First-principles data

Q: What does DFT-r2SCAN give for Pt2EuSb (space group P6_3/mmc)?
A: The magnetic moment per formula unit is 6.78 μB.

Q: What does DFT (LDA) give for WReS4 (space group P-6m2)?
A: The net moment m per formula unit is 0.00 Bohr magnetons.

Q: What does DFT-r2SCAN give for Os3TiSi2 (space group P-3m1)?
A: The magnetic moment per formula unit is 0.00 μB.

Task: estimate the r2SCAN+rVV10 result for CdZn3As2Cl2 (space group Pmc21).
Answer: total magnetic moment per formula unit 0.00 μB

Q: What does AM05 give for CuFeCoSn2 (space group Pmma) (remark: another spin order may be lower)?
A: The total spin moment is 1.26 μB per formula unit.

Q: What does r2SCAN+rVV10 give for BiAgTe2 (space group R-3m)?
A: The total magnetic moment is 0.00 μB per formula unit.

Task: estimate the DFT (LDA) result for D03 Fe3Ge.
Answer: total magnetic moment per formula unit 4.68 μB

Task: estimate the r2SCAN+U result for CoAgF5 (space group C2/c).
Answer: total magnetic moment per formula unit 0.00 μB

Task: estimate the DFT-r2SCAN result for MoIn2O6 (space group P321).
Answer: total magnetic moment 0.00 μB per formula unit

Task: estimate the DFT-r2SCAN result for BeK2Si4 (space group Pmmn).
Answer: magnetic moment 0.00 μB per formula unit

Task: estimate the DFT-r2SCAN result for TlLa2F7 (space group Immm).
Answer: total magnetic moment 0.00 μB/formula unit

Q: What does DFT-r2SCAN give for Ir3EuB2 (space group P6/mmm)?
A: The total magnetic moment is 6.79 μB per formula unit.